{"formula": "SrWON2", "sg": "Pca21", "xc": "r2SCAN", "O-site Vzz [×10²¹ V/m²]": 5.88, "O-site field-gradient asymmetry parameter": 0.28, "magnitude of CQ(O) [MHz]": 3.64, "max. NQR freq. (O) [MHz]": 1.07}
{"formula": "tetragonal ScNbFe2SiP", "sg": "P4/nmm, #129", "case": "double counting: fixed, bands: r2scan, kelvin: 600", "xc": "r2SCAN+DMFT at 600 K with a fixed double counting, paramagnetic", "DMFT-calculated electronic gap of the paramagnet [eV]": 0.0, "largest PM-state long-lived site magnetic moment along one axis calculated with DMFT [μB]": 1.23, "largest DMFT instantaneous on-site magnetic moment (z component) [μB]": 2.04}
{"formula": "monoclinic C11H16O2", "sg": "P2_1, #4", "xc": "r2SCAN+rVV10", "formation energy per atom [eV per atom]": -0.23}
{"formula": "monoclinic bismuth tetratitanate", "sg": "C2/c, #15", "case": "positive charge carriers (holes)", "xc": "HSE06 with spin–orbit coupling", "thermopower S with 1e+18 carriers/cm³ at 900 K [uV/K]": 747, "thermopower S with 1e+19 carriers/cm³ at 900 K [uV/K]": 548, "thermopower S with 1e+20 carriers/cm³ at 900 K [uV/K]": 350, "thermopower S with 1e+21 carriers/cm³ at 900 K [uV/K]": 158}
{"formula": "tetragonal Er2Mg3Ru", "sg": "P4/mmm, #123", "xc": "r2SCAN", "optical absorption per unit volume of a small spherical particle in water between 400 and 700 nm [μm²/μm³]": 17, "optical absorption per unit volume of a small spherical particle in water between 700 and 1350 nm [μm²/μm³]": 3.9}
{"formula": "tetragonal ordered Sr0.5Ca0.5Te3", "sg": "P-4, #81", "xc": "TASK", "harmonic mean of the directional hole effective masses [m0]": 0.758}
{"formula": "rhombohedral TiNb2Se4S2", "sg": "R3m, #160", "xc": "r2SCAN+rVV10", "net magnetization [μ_B/atom]": 0.19}
{"formula": "hexagonal LiNdSn", "sg": "P6_3mc, #186", "xc": "r2SCAN", "ρλ product along the least favorable axis [×10⁻¹⁶ Ω m²]": 87.7}
{"formula": "monoclinic SrIrSn", "sg": "C2/m, #12", "xc": "r2SCAN", "44 component of the elastic stiffness tensor in Voigt notation [GPa]": 24.5, "55 component of the elastic stiffness tensor in Voigt notation [GPa]": 23.7, "66 component of the elastic stiffness tensor in Voigt notation [GPa]": 43.4, "15 component of the elastic stiffness tensor in Voigt notation [GPa]": 5.1, "25 component of the elastic stiffness tensor in Voigt notation [GPa]": 14.0, "35 component of the elastic stiffness tensor in Voigt notation [GPa]": -8.3}
{"formula": "orthorhombic Sr6PdPt", "sg": "Amm2, #38", "xc": "r2SCAN+rVV10", "incompressibility [GPa]": 21}
{"formula": "TlPbDyCl6", "sg": "P-31c", "xc": "r2SCAN+rVV10", "remark": "4f levels left out", "hull distance [meV per atom]": 57, "mass per unit volume [g/cm^3]": 4.49, "ΔEf with SOC [eV per atom]": -1.883}
{"formula": "monoclinic Ba2Se3", "sg": "C2/m, #12", "xc": "HSE06", "calculated smallest direct gap [eV]": 2.19, "calculated band-gap energy (incl. SOC) [eV]": 2.05}